First-principles data

* RhZrTe4 in No. 31: PET-MAD, harmonic, on a structure that the potential relaxed and DFT didn't first phononic band gap edge ratio from a machine-learned interatomic potential (upper/lower, 1 when there is no gap) 1.05, MLIP zero-point energy E_ZPE 23.2 meV atom⁻¹, vibrational entropy at 298 K by a learned potential 244.2 J/(mol K)
* BaCu3S3 in No. 223: r2SCAN convex hull distance ΔE_hull 0.0 meV atom⁻¹, crystal binding energy relative to isolated atoms 4.14 eV atom⁻¹, density of states at the Fermi level 0.29 per eV per atom, band value of the electronic specific heat coefficient 4.83 mJ/(mol K²), theoretical density 5.21 g/cm^3
* Ti3Ga2Sn in Cmmm: r2SCAN convex hull distance ΔE_hull 80 meV atom⁻¹, crystal binding energy relative to isolated atoms 4.26 eV atom⁻¹, density of states at the Fermi level 0.50 per eV per atom, band value of the electronic specific heat coefficient 7.14 mJ/(mol K²), theoretical density 6.65 g/cm^3, ΔEf with SOC -0.424 eV atom⁻¹
* Hf2Zr2N3 in No. 12: r2SCAN convex hull distance ΔE_hull 31 meV atom⁻¹, crystal binding energy relative to isolated atoms 7.18 eV atom⁻¹, density of states at the Fermi level 0.35 per eV per atom, band value of the electronic specific heat coefficient 5.74 mJ/(mol K²), theoretical density 10.19 g/cm^3, ΔEf with SOC -1.684 eV atom⁻¹
* TiCo3 in R-3m: PBEsol+DMFT linear specific heat coefficient γ 27.444 mJ/(mol K²)
* Ca3Ir7B2 in No. 166: r2SCAN convex hull distance ΔE_hull 71 meV atom⁻¹, crystal binding energy relative to isolated atoms 6.24 eV atom⁻¹, density of states at the Fermi level 0.55 per eV per atom, band value of the electronic specific heat coefficient 15.6 mJ/(mol K²), theoretical density 13.14 g/cm^3, ΔEf with SOC -0.531 eV atom⁻¹
* SrCuCr2O8 in No. 2: r2SCAN phonon contribution to the entropy (T = 50 K) 26 J/(mol K), phonon contribution to the entropy (T = 100 K) 82 J/(mol K), phonon contribution to the entropy (T = 200 K) 182 J/(mol K), phonon contribution to the entropy (T = 298 K) 263 J/(mol K), phonon contribution to the entropy (T = 600 K) 436 J/(mol K), phonon contribution to the entropy (T = 1000 K) 578 J/(mol K)
* MgSn(AsO4)2 in C2/m: r2SCAN constant-volume heat capacity at 50 K 26 J/(mol K), constant-volume heat capacity at 100 K 82 J/(mol K), constant-volume heat capacity at 200 K 166 J/(mol K), constant-volume heat capacity at 298 K 212 J/(mol K), constant-volume heat capacity at 600 K 269 J/(mol K), constant-volume heat capacity at 1000 K 288 J/(mol K)
* SrRu2Ga5 in No. 71: r2SCAN convex hull distance ΔE_hull 114 meV atom⁻¹, crystal binding energy relative to isolated atoms 3.94 eV atom⁻¹, density of states at the Fermi level 0.49 per eV per atom, band value of the electronic specific heat coefficient 9.28 mJ/(mol K²), theoretical density 7.13 g/cm^3
* SrMg2N2 in No. 164: r2SCAN lowest optical phonon frequency at Γ (imaginary shown as negative) 139.9 1/cm, average linear CTE at 300 K 10.63 10⁻⁶/K, linear thermal expansion coefficient perpendicular to the c axis at 300 K 9.221 10⁻⁶/K, αc at 300 K 13.44 10⁻⁶/K, heat-capacity-weighted average of the mode Grüneisen parameters at 300 K 1.417, molar heat capacity at constant pressure and 300 K 101.60 J/(mol K)
* amorphous 73GeO2–11SiO2–10ZnO–6TiO2 (mol%): r²SCAN+rVV10 (remark: a learned potential made the glass) vibrational entropy at 300 K 2.30 k_B per atom, ZPVE 80.2 meV atom⁻¹
* HfTaVO6 in P42nm: r²SCAN+U constant-volume heat capacity at 50 K 24.3 J/(mol K), constant-volume heat capacity at 100 K 67.5 J/(mol K), constant-volume heat capacity at 200 K 135.0 J/(mol K), constant-volume heat capacity at 298 K 171.0 J/(mol K), constant-volume heat capacity at 600 K 207.9 J/(mol K), constant-volume heat capacity at 1000 K 217.8 J/(mol K)